Compound; Space group; Functional; Result
CrTi5N6; C2/m; DFT-r2SCAN; "field gradient Vzz (Cr) -0.26 ×10²¹ V/m²; field gradient's asymmetry (Cr) 0.70; quadrupole coupling size (Cr) 0.959 MHz; highest NQR line (Cr) 0.517 MHz"
CdZnSn2Sb4; I-4; r2SCAN+rVV10; "field gradient Vzz (Sb) -25.3 ×10²¹ V/m²; field gradient's asymmetry (Sb) 0.66; quadrupole coupling size (Sb) 332 MHz; highest NQR line (Sb) 92.9 MHz"
K2NpTa3O12; R-3m; DFT-r2SCAN; "field gradient Vzz (Ta) 27.9 ×10²¹ V/m²; field gradient's asymmetry (Ta) 0.07; quadrupole coupling size (Ta) 2136 MHz; highest NQR line (Ta) 457 MHz"
NbRuIrPt; Pmmm; DFT-r2SCAN; "field gradient Vzz (Nb) 0.95 ×10²¹ V/m²; quadrupole coupling size (Nb) 7.32 MHz; highest NQR line (Nb) 1.20 MHz; field gradient's asymmetry (Ru) 0.75"
morinite (NaCa2Al2(PO4)2(OH)F4·2H2O); -; DFT-r2SCAN; "field gradient Vzz (Na) -0.88 ×10²¹ V/m²; field gradient's asymmetry (Na) 0.61; quadrupole coupling size (Na) 2.22 MHz; highest NQR line (Na) 1.18 MHz; field gradient Vzz (Ca) -1.64 ×10²¹ V/m²; field gradient's asymmetry (Ca) 0.93"
Y2InAl2; P4/mbm; DFT-r2SCAN; "field gradient Vzz (Al) -2.55 ×10²¹ V/m²; field gradient's asymmetry (Al) 0.97; quadrupole coupling size (Al) 9.02 MHz; highest NQR line (Al) 2.40 MHz"
Ta2BeP; P21/m; DFT-r2SCAN; "field gradient Vzz (Be) -0.20 ×10²¹ V/m²; field gradient's asymmetry (Be) 0.98; quadrupole coupling size (Be) 0.259 MHz; highest NQR line (Be) 0.149 MHz; field gradient Vzz (P) -0.73 ×10²¹ V/m²; field gradient's asymmetry (P) 0.79"
La4Zn2Ga; R-3m; DFT-r2SCAN; "field gradient Vzz (Zn) -0.04 ×10²¹ V/m²; field gradient's asymmetry (Zn) 0.00; quadrupole coupling size (Zn) 0.126 MHz; highest NQR line (Zn) 0.038 MHz; field gradient Vzz (Ga) -1.94 ×10²¹ V/m²; field gradient's asymmetry (Ga) 0.00"
Ba2PtZn6Al; R-3m; DFT-r2SCAN; "field gradient Vzz (Ba) -8.73 ×10²¹ V/m²; field gradient's asymmetry (Ba) 0.00; quadrupole coupling size (Ba) 49.8 MHz; highest NQR line (Ba) 24.9 MHz; field gradient Vzz (Zn) -8.47 ×10²¹ V/m²; field gradient's asymmetry (Zn) 0.09"
AgTa2F11; Ibam; DFT-r2SCAN; "field gradient Vzz (Ag) -2.00 ×10²¹ V/m²; field gradient's asymmetry (Ag) 0.08; field gradient Vzz (Ta) 46.4 ×10²¹ V/m²; field gradient's asymmetry (Ta) 0.56; quadrupole coupling size (Ta) 3558 MHz; highest NQR line (Ta) 737 MHz"
BaIn2Bi2; P63/mmc; r2SCAN+rVV10; "field gradient Vzz (Ba) 1.39 ×10²¹ V/m²; field gradient's asymmetry (Ba) 0.00; quadrupole coupling size (Ba) 7.91 MHz; highest NQR line (Ba) 3.96 MHz; field gradient Vzz (In) -9.40 ×10²¹ V/m²; field gradient's asymmetry (In) 0.00"
Ta4Fe4Si7; I4/mmm; DFT-r2SCAN; "field gradient Vzz (Fe) -2.41 ×10²¹ V/m²; field gradient's asymmetry (Fe) 0.61"
NaIr3B2; P6/mmm; DFT-r2SCAN; "field gradient Vzz (Na) 1.25 ×10²¹ V/m²; field gradient's asymmetry (Na) 0.00; quadrupole coupling size (Na) 3.14 MHz; highest NQR line (Na) 1.57 MHz; field gradient's asymmetry (B) 0.00"
PbCrF5; C2/c; r2SCAN+U; "field gradient Vzz (Pb) -11.7 ×10²¹ V/m²; field gradient's asymmetry (Pb) 0.87; field gradient Vzz (Cr) -5.24 ×10²¹ V/m²; field gradient's asymmetry (Cr) 0.86; quadrupole coupling size (Cr) 19.0 MHz; highest NQR line (Cr) 10.6 MHz"
Ba2Yb(BO3)2Cl; P21/m; DFT-r2SCAN; "field gradient Vzz (Cl) -1.31 ×10²¹ V/m²; field gradient's asymmetry (Cl) 0.78; quadrupole coupling size (Cl) 2.59 MHz; highest NQR line (Cl) 1.42 MHz"
Rh2TiGa; I4/mmm; DFT-r2SCAN; "field gradient Vzz (Rh) 2.53 ×10²¹ V/m²; field gradient's asymmetry (Rh) 0.00; field gradient Vzz (Ti) -0.56 ×10²¹ V/m²; field gradient's asymmetry (Ti) 0.00; quadrupole coupling size (Ti) 3.36 MHz; highest NQR line (Ti) 0.719 MHz"
PtS2Cl6; P-1; r2SCAN+rVV10; "field gradient Vzz (S) -29.2 ×10²¹ V/m²; field gradient's asymmetry (S) 0.37; quadrupole coupling size (S) 49.1 MHz; highest NQR line (S) 25.1 MHz"
SrFeOSe; Pnma; DFT-r2SCAN; "field gradient Vzz (O) 3.40 ×10²¹ V/m²; field gradient's asymmetry (O) 0.38; quadrupole coupling size (O) 2.10 MHz; highest NQR line (O) 0.614 MHz; field gradient Vzz (Se) -6.68 ×10²¹ V/m²; field gradient's asymmetry (Se) 0.82"
EuNi2As2; I4/mmm; DFT-r2SCAN; "field gradient Vzz (Eu) -1.88 ×10²¹ V/m²; field gradient's asymmetry (Eu) 0.00; quadrupole coupling size (Eu) 41.0 MHz; highest NQR line (Eu) 12.3 MHz; field gradient Vzz (Ni) 1.41 ×10²¹ V/m²; field gradient's asymmetry (Ni) 0.00"
C13H11FeN2O9; P-1; r2SCAN+rVV10; "field gradient Vzz (Fe) -4.48 ×10²¹ V/m²; field gradient's asymmetry (Fe) 0.52"
VW2B2; P4/mbm; DFT-r2SCAN; "field gradient Vzz (B) 0.24 ×10²¹ V/m²; field gradient's asymmetry (B) 0.11; quadrupole coupling size (B) 0.239 MHz; highest NQR line (B) 0.120 MHz"
Ca4YSe5; I4/m; r2SCAN+rVV10; "field gradient Vzz (Ca) 0.35 ×10²¹ V/m²; field gradient's asymmetry (Ca) 0.67; quadrupole coupling size (Ca) 0.342 MHz; highest NQR line (Ca) 0.070 MHz; field gradient Vzz (Y) 2.08 ×10²¹ V/m²; field gradient's asymmetry (Y) 0.00"
YMg2Co9; R-3m; DFT-r2SCAN; "field gradient Vzz (Y) 7.07 ×10²¹ V/m²; field gradient's asymmetry (Y) 0.06; field gradient Vzz (Mg) -0.05 ×10²¹ V/m²; field gradient's asymmetry (Mg) 0.87; quadrupole coupling size (Mg) 0.233 MHz; highest NQR line (Mg) 0.063 MHz"
KMnF4·H2O; C2/c; r2SCAN+U; "field gradient Vzz (K) -1.62 ×10²¹ V/m²; field gradient's asymmetry (K) 0.94; quadrupole coupling size (K) 2.36 MHz; highest NQR line (K) 1.34 MHz; field gradient Vzz (O) -13.0 ×10²¹ V/m²; field gradient's asymmetry (O) 0.75"
KAlP2S6; Fdd2; r2SCAN+rVV10; "field gradient Vzz (K) -1.27 ×10²¹ V/m²; field gradient's asymmetry (K) 0.75; quadrupole coupling size (K) 1.84 MHz; highest NQR line (K) 1.01 MHz; field gradient Vzz (Al) 0.99 ×10²¹ V/m²; field gradient's asymmetry (Al) 0.45"
LiCrMo2O8; P-1; r2SCAN+U; "field gradient Vzz (Li) -0.083 ×10²¹ V/m²; field gradient's asymmetry (Li) 0.59; quadrupole coupling size (Li) 0.080 MHz; highest NQR line (Li) 0.043 MHz; field gradient Vzz (Cr) 0.73 ×10²¹ V/m²; field gradient's asymmetry (Cr) 0.73"
Ni4Al3Si; P4/mmm; DFT-r2SCAN; "field gradient Vzz (Si) -0.82 ×10²¹ V/m²; field gradient's asymmetry (Si) 0.00"
SrYAg; I4mm; DFT-r2SCAN; "field gradient Vzz (Sr) -5.26 ×10²¹ V/m²; field gradient's asymmetry (Sr) 0.00; quadrupole coupling size (Sr) 38.8 MHz; highest NQR line (Sr) 6.47 MHz; field gradient Vzz (Y) 3.26 ×10²¹ V/m²; field gradient's asymmetry (Y) 0.00"
SrMg3In; P21/m; DFT-r2SCAN; "field gradient Vzz (Sr) 3.33 ×10²¹ V/m²; field gradient's asymmetry (Sr) 0.11; quadrupole coupling size (Sr) 24.6 MHz; highest NQR line (Sr) 4.09 MHz; field gradient Vzz (In) -4.54 ×10²¹ V/m²; field gradient's asymmetry (In) 0.79"
Mg4RhGe; C2/c; DFT-r2SCAN; "field gradient Vzz (Rh) -16.0 ×10²¹ V/m²; field gradient's asymmetry (Rh) 0.20; field gradient Vzz (Ge) 5.37 ×10²¹ V/m²; field gradient's asymmetry (Ge) 0.36; quadrupole coupling size (Ge) 25.4 MHz; highest NQR line (Ge) 4.20 MHz"
YNiP; P63/mmc; DFT-r2SCAN; "field gradient Vzz (Ni) 4.86 ×10²¹ V/m²; field gradient's asymmetry (Ni) 0.00; quadrupole coupling size (Ni) 19.0 MHz; highest NQR line (Ni) 9.52 MHz; field gradient Vzz (P) -0.19 ×10²¹ V/m²; field gradient's asymmetry (P) 0.00"
Mg2HfRh5B2; P4/mbm; DFT-r2SCAN; "field gradient Vzz (Mg) -0.17 ×10²¹ V/m²; field gradient's asymmetry (Mg) 0.76; quadrupole coupling size (Mg) 0.821 MHz; highest NQR line (Mg) 0.226 MHz; field gradient Vzz (Hf) -9.37 ×10²¹ V/m²; field gradient's asymmetry (Hf) 0.00"